Computed values

compound  symmetry  system  method  remark  result
Be2K2Na4O5  P42/mnm  point defect V(O), 2a (0, 0, 0)  r²SCAN with HSE06 band edges  further charges may be stable  full width at half maximum of the emission band at 300 K for electron capture at charge +2 0.65 eV
Zr6Ni16Si7  Fm-3m  -  r2SCAN meta-GGA  -  Drude plasma energy ħΩ_p 1.93 eV; r.m.s. Fermi speed 1.81 ×10⁵ m/s; ρλ 26.7 ×10⁻¹⁶ Ω m²
Al2GaIr2NiTi3(010) surface  Amm2  outermost layer TiNiGa, subsurface Al  r2SCAN meta-GGA  -  workfunction 4.42 eV
Ni6GaTe2  I4mm  -  r2SCAN meta-GGA  -  calculated band gap 0.00 eV